compound & symmetry & system & functional & result \\
\hline
Mg2PdO4 & Imma & - & r²SCAN & energy above the ground-state hull 17 meV atom⁻¹; energy of cohesion 4.63 eV per atom; mass per unit volume 4.77 g cm⁻³ \\
CsRb2TlBr4 & P2/m & - & r2SCAN+rVV10 & computed bandgap 4.14 eV \\
BaSr2AlO4F & I4/mcm & absolute temperature 300 K & r²SCAN & median MFP of heat-carrying phonons 17 nm; median vg (heat carriers) 2.8 km s⁻¹; median relaxation time τ of the heat carriers 5.7 ps \\
BiAuS2 & Cm & - & r2SCAN+rVV10 & electron DOS effective mass 0.49 m0; effective DOS Nc (T = 300 K) 8.6e+18 per cm³; energy difference between the first and second conduction bands 0.91 eV; hole mass 0.61 m0; hole density-of-states effective mass 2.2 m0; effective density of states for holes at T = 300 K 8.2e+19 per cm³ \\
Ti2CAs & P63/mmc & - & r²SCAN & elastic shear modulus 79.4 GPa; E 208 GPa; Poisson ratio 0.31; mass per unit volume 5.72 g cm⁻³; bulk modulus 181 GPa; A^U 2.1 \\
RbOH & Cmc21 & - & r²SCAN & avg. on-site spring constant k of Rb 40 N/m; avg. on-site spring constant k of O 285 N/m; avg. on-site spring constant k of H 266 N/m \\
YCu2Ge2 & I4/mmm & (103) surface & PBEsol & E_vac − EF 4.14 eV \\
PdGaCrO6 & P42nm & - & GW (G0W0 from HSE06) & quasiparticle renormalization factor Z at the VBM 0.70; Z factor at the conduction band edge 0.69 \\
MgCd2Se2S & Cmc21 & vacancy on the Se sublattice & HSE06 & (+2/0) defect level above the top of the valence band 1.41 eV; (+2/0) defect level below the bottom of the conduction band 1.06 eV \\
PdAgAuBi & F-43m & - & r²SCAN & density of states at the Fermi energy including spin-orbit interaction 0.24 per eV per atom \\
CrHfO5 & Pnma & - & r2SCAN+rVV10 & net magnetic moment μ 0.00 μB per atom \\
Ba4BiSbN & I4mm & - & r2SCAN+rVV10 & on-site magnetic moment m_N 0.66 μ_B \\